Compound  Space group  System  Functional  Remark  Result
AlB3N4  P-4m2  under biaxial strain of -0.75% in the (100) plane  GGA-PBEsol  -  volume 6.8 Å³/atom
Mg2MnZn3  R-3m  -  r2SCAN meta-GGA  -  density 5.09 g/cm³; energy above competing phases -7 meV/atom; cohesive energy 1.99 eV/atom; states at Fermi level 0.23 per eV per atom
Pb2WO5  Cc  -  r2SCAN meta-GGA  -  magnetic moment 0.00 μB/atom
ThGa2  I4_1/amd  -  r2SCAN meta-GGA  -  shear modulus 71 GPa; Young's modulus 172 GPa
LaCu2In  Fm-3m  -  GGA-PBE  -  magnetic moment 0.00 μB/atom
K3Sm(BO3)2  Pnma  -  r2SCAN meta-GGA  -  share of the positive part of the expansion at 300 K that modes with a negative Grüneisen parameter cancel, by r2SCAN 0.0 %; thermal expansion along the least expanding axis at 300 K by r2SCAN -5.7 10⁻⁶/K
LiGe2As3  Imm2  temperature: 300, grain: 50  Boltzmann equation in PET-MAD, on a structure that the potential relaxed and DFT didn't  -  share of the lattice thermal conductivity that is tunnelling between modes at 300 K by the Boltzmann equation in a learned potential 0.0 %; share of the heat-carrying phonons' scattering that is by four-phonon collisions at 300 K by the Boltzmann equation in a learned potential 12 %; free path beyond which half of the heat is carried at 300 K by the Boltzmann equation in a learned potential 113.4 nm; mean lattice thermal conductivity in grains of 50 nm at 300 K by the Boltzmann equation in a learned potential 5.22 W/(m K)
Mn3Fe2GeO8  R3m  -  r2SCAN+U  -  theoretical band gap 0.44 eV
ZrTiS4  Pmmn  Bi_Ti, 1 in every 4 substituted  r2SCAN meta-GGA  doubtful: it relaxed to a cell whose proportions differ from the given one's by over 8%  theoretical widest gap near the Fermi level 0.244 eV; theoretical gap between filled and empty levels 0.000 eV
rhombohedral Sb  -  under biaxial strain of -1% in the (0001) plane  GGA-PBEsol  -  lowest optical phonon at the zone centre (negative if imaginary) 98.69 cm⁻¹
MgBe13  Fm-3c  -  r2SCAN meta-GGA  -  width of the hyperbolic range of photon energy 0.00 eV; chroma C* 5; lightness L* 83; redness a* -5; yellowness b* 1; least plasma energy over polarisations 3.64 eV
zircon ScVO4  -  temperature: 300  Boltzmann equation in PET-OMAD (on a structure that the potential relaxed and DFT didn't)  -  mean lattice thermal conductivity at 300 K by the Boltzmann equation in a learned potential 3.60 W/(m K); lattice thermal conductivity in its best direction at 300 K by the Boltzmann equation in a learned potential 3.80 W/(m K); lattice thermal conductivity in its worst direction at 300 K by the Boltzmann equation in a learned potential 3.50 W/(m K); ratio of the best direction's lattice thermal conductivity to the worst's at 300 K by the Boltzmann equation in a learned potential 1.08; mean lattice thermal conductivity with one isotope of each element at 300 K by the Boltzmann equation in a learned potential 3.60 W/(m K); mean width of the phonons, as a share of their frequency, at 300 K by the Boltzmann equation in a learned potential 4.4 %
CsRbSr2F6  R32  -  HSE06 hybrid DFT  -  theoretical band gap 8.31 eV
CaMg4Y  P-6m2  -  PET-OMat-S (machine-learned potential)  -  lowest optical phonon at the zone centre (negative if imaginary) 72.92 cm⁻¹
Na2MnTe2  Ibam  -  HSE06 hybrid DFT  -  theoretical least direct gap 3.00 eV; density 3.93 g/cm³
CaPtZnSi2  I4mm  (110)-oriented surface  r2SCAN meta-GGA  -  work function 3.67 eV